DFT results

DFT-r2SCAN gives NaTi8O13 (R-3) a net magnetic moment μ of 0.04 μB per atom. r2SCAN+U+rVV10 gives Cs2LiFeBr6 (Fm-3m) a net magnetic moment μ of 0.00 μB per atom. DFT-r2SCAN gives Sr11Ru4O24 (I41/a) a net magnetic moment μ of 0.00 μB per atom. PBE0 predicts that NaCl-type samarium monosulphide (4f electrons not frozen in the core) has a net magnetic moment μ of 3.00 μB per atom. DFT-r2SCAN predicts that ZnHfN2 (R-3m) has a net magnetic moment μ of 0.00 μB per atom. DFT-r2SCAN predicts that HfTaNb2C3N (P4/mmm) has a net magnetic moment μ of 0.00 μB per atom. v2-sregTM predicts that the (101) surface of CrRu5Al4 (P4/mmm) (11.6 Å film) has a net magnetic moment μ of 0.19 μB per atom. r2SCAN+U gives SrWF6 (R-3) a net magnetic moment μ of 0.25 μB per atom. DFT-PBEsol gives L12 uranium trialuminide(111) surface (slab thickness = 12.2 Å) (remark: not the ground state; doubtful) a net magnetic moment μ of 0.20 μB per atom. N12 predicts that V2Ti2O7 (Fd-3m) (on the lattice of Al2Ti2O7) has a net magnetic moment μ of 0.35 μB per atom. r2SCAN+rVV10 gives Sr2Sc2Bi2S (I4/mmm) a net magnetic moment μ of 0.20 μB per atom. r2SCAN+rVV10 gives Bi2AsS2 (C2/m) a net magnetic moment μ of 0.00 μB per atom. DFT-r2SCAN gives K3Ba2OsO6 (C2/m) a net magnetic moment μ of 0.00 μB per atom. DFT-r2SCAN gives TiNi9Si2 (P4/mmm) a net magnetic moment μ of 0.00 μB per atom. DFT-r2SCAN predicts that Pd7AgAu4 (P-1) has a net magnetic moment μ of 0.03 μB per atom. DFT-r2SCAN gives SrW5Si3 (Pmma) a net magnetic moment μ of 0.00 μB per atom. DFT-r2SCAN gives FeRh4Cu (P4/mmm) a net magnetic moment μ of 0.00 μB per atom. DFT-r2SCAN gives Ti6TaAl3 (P21/m) a net magnetic moment μ of 0.00 μB per atom. DFT-r2SCAN predicts that Hf2Fe3Co (R-3m) has a net magnetic moment μ of 1.19 μB per atom. DFT-r2SCAN predicts that Ti4AuC2S (P-6m2) has a net magnetic moment μ of 0.05 μB per atom. r2SCAN+U predicts that Fe2AlVO6 (R3) has a net magnetic moment μ of 0.20 μB per atom. DFT-HSE06 gives AuBSe2 (Pna21) a net magnetic moment μ of 0.00 μB per atom. DFT-r2SCAN gives aluminium titanate (Al2TiO5) (C2/c) a net magnetic moment μ of 0.00 μB per atom. DFT-PBEsol predicts that Fe5Zn2Si (Cmmm) (remark: not the ground state) has a net magnetic moment μ of 1.07 μB per atom. DFT-r2SCAN gives CeCuOTe(100) surface (P4/nmm) (slab thickness = 6.0 Å) a net magnetic moment μ of 0.25 μB per atom. DFT-r2SCAN gives tetrahedrite Cu12Sb4S13 a net magnetic moment μ of 0.07 μB per atom. PBEsol+SOC gives Co3CdN (Pm-3m) a net magnetic moment μ of 0.62 μB per atom. r2SCAN+U+rVV10 predicts that Fe2PoCl8 (C2/m) has a net magnetic moment μ of 0.00 μB per atom. r2SCAN+U gives In2V2O7 (Fd-3m) a net magnetic moment μ of 0.18 μB per atom. r2SCAN+rVV10 predicts that KGdCl4 (P-1) has a net magnetic moment μ of 0.00 μB per atom. HSE12 predicts that CdV2Te4 (C2/m) (at the lattice parameters of MgV2Te4) has a net magnetic moment μ of 0.57 μB per atom. optPBE-vdW gives Fr2MoAgCl6 (Fm-3m) (at the lattice parameters of Fr2MoAgBr6) a net magnetic moment μ of 0.30 μB per atom.